Calculated properties

1. Pt$_{2}$Ge$_{3}$ (100) (Pnma)/HgIn (10-14) (R-3m) stack: r2SCAN+rVV10 shortest interatomic distance across the interface 2.70 Å, work function difference (Pt$_{2}$Ge$_{3}$ minus HgIn) 0.441 eV
2. HoS (100) (Fm-3m)/GaAs (110) (F-43m) stack: r2SCAN+rVV10 (remark: this method failed a lab check: work of separation) ideal work of separation (W$_{sep}$) 1.23 J/m2
3. In$_{4}$Ba$_{5}$Te$_{4}$S$_{7}$ (Imm2): optB86b-vdW enthalpy of formation -1.38 eV/atom
4. RhNbGe (F-43m), v$_\text{Ge}$ center: r2SCAN with HSE06 band edges (remark: further charges may be stable) (+1/+2) level relative to the valence band maximum 0.69 eV, (+1/+2) level's depth below the conduction band minimum 0.66 eV, (0/+1) level relative to the valence band maximum 0.84 eV, (0/+1) level's depth below the conduction band minimum 0.51 eV
5. In$_{3}$Co$_{28}$La$_{18}$ (I4/mmm): r2SCAN bulk modulus K 71 GPa
6. Ag$_{3}$Cl$_{5}$ (C2/m), +3% uniaxial strain along [010]: PBEsol average volume per atom 24.1 Å^3/atom
7. Ga$_{5}$Ag$_{4}$Ca$_{2}$ (Immm): r2SCAN real permittivity ε′ at 633 nm -10, Im(ε) at 633 nm 19
8. Pb3MnBr6Cl2 (C2/m): r2SCAN+U+rVV10 magnitude of e²qQ/h at the Cl site 13.7 MHz, highest-frequency Cl NQR line 7.68 MHz
9. Tm$_{3}$CeS$_{6}$ (P2$_{1}$/m): r2SCAN average Bader charge of Ce 1.90 e, average Bader charge of Tm 1.99 e, average Bader charge of S -1.31 e
10. PuSrKCl$_{6}$ (P-31c): r2SCAN+U enthalpy of formation -2.52 eV/atom
11. Au$_{4}$AgSr (F-43m): r2SCAN wavelength of the dip in R(λ) 500 nm, minimum reflectance of the dip 51 %
12. MoWTe$_{2}$S$_{2}$ (P-6m2), at 300 K: r2SCAN+rVV10 median phonon group velocity (heat-carrying modes, minimum-κ direction) 1.4 km s⁻¹, τ$_{median}$ of heat carriers along the axis of smallest κ 110 ps
13. Ca2GaRuO6 (P21/c): r2SCAN mean vibrational wavenumber of the Ca sublattice 215 cm^-1, mean vibrational wavenumber of the Ga sublattice 221 cm^-1, mean vibrational wavenumber of the Ru sublattice 270 cm^-1, mean vibrational wavenumber of the O sublattice 421 cm^-1
14. 3R beta-CuCNS (R3m), +2% uniaxial strain along [11-20], other dimensions held: MACE-MPA-0 (machine-learned potential) elastic strain energy 0.979 meV atom⁻¹, uniaxial normal stress (compression negative) 0.868 GPa
15. AgInGeTe4 (I-4), Ge vacancy: r2SCAN+rVV10 with HSE06 band edges (remark: further charges may be stable) (-3/-2) level relative to the valence band maximum 1.26 eV, (-3/-2) level's depth below the conduction band minimum 0.09 eV
16. Ca3Rh7Zn2 (R-3m): r2SCAN ε″ (interband, 0.5 eV) 78, ε″ (interband, 0.75 eV) 62, ε″ (interband, 1 eV) 66, ε″ (interband, 1.25 eV) 57, ε″ (interband, 1.5 eV) 35, ε″ (interband, 2 eV) 23
17. CaGeO$_{3}$ (C2/c), free carriers (electrons): r2SCAN+SOC S at carrier concentration 1e+18 cm⁻³ and T = 900 K -534 μV K⁻¹, S at carrier concentration 1e+19 cm⁻³ and T = 900 K -337 μV K⁻¹, S at carrier concentration 1e+20 cm⁻³ and T = 900 K -156 μV K⁻¹
18. Ag3OsCl2F6 (C2/m): r2SCAN AFM ordering temperature (T$_{N}$) 6.3 K, molecular-field ordering temperature 9.4 K, paramagnetic Curie temperature θ$_{p}$ -12 K, spin-wave bandwidth 1.9 meV, fastest spin-wave speed 1.2 km s⁻¹, smallest spin wave velocity 0.68 km s⁻¹
19. CuAlS$_{2}$ (110) (I-42d)/Ta$_{3}$N$_{5}$ (001) (Cmcm) stack: r2SCAN+rVV10 ideal work of separation (W$_{sep}$) 1.71 J/m2, shortest interatomic distance across the interface 1.87 Å, interface dipole (ID) 1.85 eV
20. Ba5TeSe4 (Immm): r2SCAN+rVV10 average volume per atom 37.5 Å^3/atom
21. CF$_{5}$NS$_{2}$ (P-1), at 2 GPa: r2SCAN+D3(BJ) lowest ω$_{opt}$(Γ) (< 0 if imaginary) 50.71 cm^-1
22. amorphous S-Ge-Se (25 at.% Ge and 8 at.% Se, balance S): r2SCAN+rVV10 (remark: a learned potential made the glass) c$_{v}$ (harmonic, 500 K) 0.517 J g⁻¹ K⁻¹, c$_{v}$ (harmonic, 600 K) 0.525 J g⁻¹ K⁻¹
23. Pd$_{3}$RhMg$_{4}$ (R-3m): r2SCAN free-carrier plasma frequency 5.31 eV, square root of the mean-square Fermi velocity 8.57 ×10⁵ m/s, electrical resistivity times electron MFP 17.2 ×10⁻¹⁶ Ω m², smallest intraband plasma frequency 5.28 eV, maximum Drude plasma frequency 5.35 eV, resistivity scaling figure of merit ρλ for the best axis 17.1 ×10⁻¹⁶ Ω m²
24. SnAlCuF$_{7}$ (P2$_{1}$2$_{1}$2$_{1}$): r2SCAN+rVV10 maximum on-site magnetic moment 0.77 μB, magnetic polarization J 0.00 T, energy by which FM order is favored over the best competing order -22 meV per magnetic atom